Crystal & Symmetry & Case & Theory & Result \\
\hline
orthorhombic Bi$_{24}$V$_2$O$_{41}$ & P222 & Ni-on-Bi substitution & r2SCAN, against HSE06's band edges & donor transition level below the conduction band minimum 2.28 eV; acceptor level above the VBM 0.98 eV; depth of the defect's deepest level from the nearer band edge 0.98 eV \\
CaPbMgTe3 & C2/m & interstitial H & r2SCAN, against HSE06's band edges & donor transition level below the conduction band minimum 0.97 eV; acceptor level above the VBM 0.85 eV; depth of the defect's deepest level from the nearer band edge 0.85 eV; H⁺ interstitial formation energy at the top of the valence band (chemical potential from H$_2$ gas) 1.09 eV \\